Simulation summary

compound	space group	theory	result
hexagonal CsTa14Si14N35	P-6	r2SCAN meta-GGA	rigidity modulus 47 GPa; tensile modulus 119 GPa
orthorhombic Nb2Rh3Pt3	Pmmm	r2SCAN meta-GGA	rigidity modulus 134 GPa; tensile modulus 346 GPa; Poisson's coefficient ν 0.29; density 14.9 g/cm3; bulk modulus B 276 GPa; universal anisotropy index (5G_V/G_R + K_V/K_R − 6) 0.21
rhombohedral LiPtF6	R-3	r2SCAN meta-GGA	rigidity modulus 19.0 GPa; tensile modulus 45.2 GPa; Poisson's coefficient ν 0.19; density 5.46 g/cm3; bulk modulus B 23.1 GPa; universal anisotropy index (5G_V/G_R + K_V/K_R − 6) 0.90
Mn4CuAl5	P4/mmm	r2SCAN meta-GGA	rigidity modulus 79.9 GPa; tensile modulus 191 GPa; Poisson's coefficient ν 0.19; density 5.08 g/cm3; bulk modulus B 102 GPa; universal anisotropy index (5G_V/G_R + K_V/K_R − 6) 1.5
TiZnSn	Cmmm	r2SCAN meta-GGA	rigidity modulus 49.5 GPa; tensile modulus 128 GPa; Poisson's coefficient ν 0.29; density 7.30 g/cm3; bulk modulus B 99.4 GPa; universal anisotropy index (5G_V/G_R + K_V/K_R − 6) 0.35
triclinic Ge2VF8	P-1	r2SCAN+U+rVV10	rigidity modulus 8.8 GPa; tensile modulus 22.4 GPa; Poisson's coefficient ν 0.27; density 3.56 g/cm3; bulk modulus B 12.4 GPa; universal anisotropy index (5G_V/G_R + K_V/K_R − 6) 6.1
Ba4PdAu2	C2/m	r2SCAN meta-GGA	rigidity modulus 8.2 GPa; tensile modulus 21.9 GPa; Poisson's coefficient ν 0.33; density 6.09 g/cm3; bulk modulus B 21.4 GPa; universal anisotropy index (5G_V/G_R + K_V/K_R − 6) 0.65
orthorhombic K3AuSi4	Pmmn	r2SCAN meta-GGA	rigidity modulus 12 GPa; tensile modulus 31 GPa
monoclinic KCN7	P2_1/c	r2SCAN meta-GGA	rigidity modulus 5.5 GPa; tensile modulus 14.7 GPa; Poisson's coefficient ν 0.34; density 1.87 g/cm3; bulk modulus B 13.3 GPa; universal anisotropy index (5G_V/G_R + K_V/K_R − 6) 2.8
triclinic MnAlF6	P-1	r2SCAN+U	rigidity modulus 44 GPa; tensile modulus 95 GPa
Mg2Cr3TiS8	R-3m	r2SCAN meta-GGA	rigidity modulus 30 GPa; tensile modulus 82 GPa
rhombohedral Ni3RhGa4	R3	r2SCAN meta-GGA	rigidity modulus 54 GPa; tensile modulus 147 GPa